First-principles data

PtBe12 (space group I4/mmm) by r2SCAN meta-GGA → number of interstitial electrons per formula unit 12.95
Ca₃Ir₃Si₈ (space group F-43m, No. 216) by r2SCAN meta-GGA → number of interstitial electrons per formula unit 0.19
Ba₆SbSe₄ (space group Cmcm, No. 63) by r2SCAN+rVV10 → number of interstitial electrons per formula unit 0.17
Sc₁₂Ni₆Ge (space group Im-3, No. 204) by r2SCAN meta-GGA → number of interstitial electrons per formula unit 0.96
BaNi (space group P6₃/mmc, No. 194) by r2SCAN+rVV10 → number of interstitial electrons per formula unit 0.02
Sr₅Ge₂As (space group I4/mcm, No. 140) by r2SCAN meta-GGA → number of interstitial electrons per formula unit 0.35
Dy6Mn23 (space group Fm-3m) by r2SCAN meta-GGA → number of interstitial electrons per formula unit 0.17